Simulation summary

## Sn₁₁AsS₂₄ (R3̄)
r²SCAN+rVV10 results
incompressibility: 36 GPa